Formula & Symmetry & Method & Hull distance [meV atom⁻¹] & E_coh [eV atom⁻¹] & D(E_F) [per eV per atom] & Unenhanced Sommerfeld coefficient γ [mJ/(mol K²)] & Mass density [g/cm3] & Heat of formation with spin-orbit effects included [eV atom⁻¹] \\
\hline
CrIr2Ta & P4/mmm & r²SCAN & 6 & 6.96 & 0.32 & 3.04 & 17.27 & -0.539 \\